Computed values

Formula & Space group & Functional & Cohesive energy [eV per atom] & experiment \\
\hline
rhombohedral B$_{4}$C & - & DFT-r2SCAN & 6.50 & cohesive energy 3020 kJ/mol \\
cubic GaTiCo$_{2}$ & Fm$\bar{3}$m & DFT-r2SCAN & 4.73 & - \\